Calculated properties

r2SCAN+rVV10 with HSE06 band edges gives KZnF3(100) on MgO(100) a valence band offset of the film with respect to the substrate of -1.81 eV and a conduction band offset of the film with respect to the substrate of -2.13 eV.

r2SCAN+U predicts that Cr1 Na4 O4 (#2) has a stiffness matrix element C11 of 107 GPa, a stiffness matrix element C12 of 36.8 GPa, a stiffness matrix element C13 of 42.4 GPa, a stiffness matrix element C22 of 107 GPa, a stiffness matrix element C23 of 37.7 GPa and a stiffness matrix element C33 of 97.5 GPa.

r2SCAN+rVV10 with HSE06 band edges predicts that cubic C(111) on BAs(111)B has a valence band offset of the film with respect to the substrate of -1.22 eV and a conduction band offset of the film with respect to the substrate of 2.33 eV.

DFT (r2SCAN) gives Bi1 Sb1 Ti1 (#69) an ε2^inter(0.5 eV) of 44, an ε2^inter(0.75 eV) of 42, an ε2^inter(1 eV) of 33, an ε2^inter(1.25 eV) of 35, an ε2^inter(1.5 eV) of 33 and an ε2^inter(2 eV) of 31.

DFT (r2SCAN) gives O7 P2 Yb2 (#12) a number of 5d electrons per ytterbium atom in filled states of 0.8, a mean energy of the filled ytterbium 5d states measured from the valence band edge of -8.38 eV, a number of 4f electrons per ytterbium atom in filled states of 13.9, a mean energy of the filled ytterbium 4f states measured from the valence band edge of -0.10 eV, a number of 3p electrons per phosphorus atom in filled states of 0.9 and a mean energy of the filled phosphorus 3p states measured from the valence band edge of -10.23 eV.

DFT (r2SCAN) predicts that Rh5 Ta4 Zn1 (#123) has a minimum Rh–Zn interatomic distance of 2.61 Å and a minimum Ta–Rh interatomic distance of 2.72 Å.

r2SCAN+rVV10 gives Li1 Po2 Sb1 (#15) a ρλ product along the least favorable axis of 199 ×10⁻¹⁶ Ω m².

DFT (r2SCAN) gives N8 Sc3 Zr5 (#166) a Sc 3d partial density of states at the Fermi level per eV per Sc atom of 0.24, a Zr 4d partial density of states at the Fermi level per eV per Zr atom of 0.46 and a N 2p partial density of states at the Fermi level per eV per N atom of 0.087.

DFT (r2SCAN) gives Cr5 Ir6 Rh1 (#71) an average Bader volume of Cr of 9.4 Å³, an average Bader volume of Rh of 13.7 Å³ and an average Bader volume of Ir of 17.1 Å³.

hybrid DFT (HSE06) predicts that the Va_{C}[0] defect (site 3 of 3) in ordered Hf0.875Ti0.125C (#12) (32-atom cell) has an electronic density of states near the Fermi level (within about 0.4 eV) of 0.126 states/eV per atom.

DFT (r2SCAN) predicts that As2 Mg1 Ni4 (#136) has a CIELAB lightness L* of 75, a CIE a* of 6, a CIE b* of 4 and a C*ab of 7.

DFT (r2SCAN) gives Pr5Co2B6 (R-3m) a B quadrupolar coupling constant CQ (absolute value) of 0.538 MHz and a highest nuclear quadrupole resonance frequency of boron of 0.269 MHz.

DFT (r2SCAN) predicts that Ga1 Mg4 Pd5 (#123) has a Vzz at the Ga nucleus of -1.52 ×10²¹ V/m², a η of the EFG at Ga of 0.00, a Ga quadrupolar coupling constant CQ (absolute value) of 6.30 MHz and a highest nuclear quadrupole resonance frequency of gallium of 3.15 MHz.

r2SCAN with HSE06 band edges predicts that the Va_{Re} defect in Li5 O6 Re1 (#12) has a (+3/+2) triple donor level below the conduction band of 2.68 eV, a (+1/0) donor level above the valence band of 2.76 eV, a (+1/0) donor level below the conduction band of 0.84 eV, a (-2/-3) triple acceptor level above the valence band of 3.33 eV and a (-2/-3) triple acceptor level below the conduction band of 0.27 eV.

DFT-PBEsol predicts that Ca2RuN2 (I4/mmm) (remark: doubtful) has an electronic density of states near the Fermi level (within about 0.2 eV) of 0.607 states/eV per atom.

r2SCAN shifted to the HSE06 gap gives BaHfS3 (barium hafnium sulfide) (#127) a n⊥c (λ = 589 nm) of 3.24 and a refractive index n in the crystallographic c direction at λ = 589 nm of 3.19.